First-principles data

DFT (r2SCAN) gives SrVO2(PO4) (C2, no. 5) a net magnetic moment of 0.00 μB/formula unit.
r2SCAN+rVV10 predicts that CsHf3Sb2 (P4/mmm, no. 123) has a magnetic moment of 0.00 μB per formula unit.
DFT (r2SCAN) predicts that Li2ZnGeS4 (Pc, no. 7) has a magnetic moment of 0.00 μB per formula unit.
r2SCAN+rVV10 predicts that LiBaP (P6_3/mmc, no. 194) has a net moment m per formula unit of 0.00 Bohr magnetons.
DFT (PBEsol) predicts that MnFe6Ga6 (Immm, no. 71) has a total spin moment of 14.77 μB per formula unit.
r2SCAN+D3(BJ) predicts that VAlO3 (P2_1/m, no. 11) (remark: not the ground state) has a net moment per formula unit of 2.0 μB.
r2SCAN+rVV10 predicts that Bi2SnSe4 (P3m1) has a net magnetic moment of 0.00 μB/formula unit.
r2SCAN+SOC predicts that TiGaO3 (R3c) (remark: another spin order may be lower) has a total spin moment of 0.99 μB/formula unit.
DFT (r2SCAN) gives Rb2TlFeO4 (I-4) (remark: not the ground state) a net moment per formula unit of 5.00 μB.
TM gives Pt3Fe2Co (Pmm2) (remark: another spin order may be lower) a total spin moment of 8.68 μB per formula unit.
DFT (r2SCAN) gives hexagonal BaTcO3 a net magnetic moment of 0.00 μB/formula unit.
DFT (r2SCAN) gives Ra2AmNbO6 (Fm-3m, no. 225) a net magnetic moment of 6.0 μB per formula unit.
AM05 gives Fe2GeSi (P-6m2, no. 187) (remark: another spin order may be lower) a total magnetic moment of 2.22 μB per formula unit.
DFT (r2SCAN) gives Rh8Zn (I4/mmm) a net moment m per formula unit of 3.58 Bohr magnetons.
DFT (r2SCAN) gives Ta3Ru4Cu (Im-3m, no. 229) a net magnetic moment of 0.00 μB per formula unit.
r2SCAN+rVV10 predicts that NaOH (Amm2, no. 38) has a total magnetic moment of 0.00 μB per formula unit.
TASK gives γ-Ni2SiO4 (remark: other calculations of this phase find no net moment) a total magnetic moment of 4.00 μB/formula unit.
DFT (PBE) gives CdP2O6 (I-42m, no. 121) a total spin moment of 0.00 μB/formula unit.
DFT (r2SCAN) predicts that Fe3Al2Si3O12 garnet has a net moment of 0.00 μB/formula unit.
r2SCAN+D4 gives Ga2SeS (P-3m1, no. 164) a magnetic moment per formula unit of 0.00 μB.
r2SCAN+rVV10 gives RuTaO5 (P4/nmm, no. 129) (remark: the magnetic order is undecided) a magnetic moment of 0.00 μB/formula unit.
r2SCAN+U gives AgCrO(SO4) (C2/c, no. 15) a magnetic moment of 0.00 μB/formula unit.
r2SCAN+rVV10 gives Tl3BaInI6 (Cmc21) a net moment m per formula unit of 0.00 Bohr magnetons.
DFT (r2SCAN) predicts that Sr3Ga3NbSi2O14 (P321, no. 150) has a total magnetic moment of 0.00 μB per formula unit.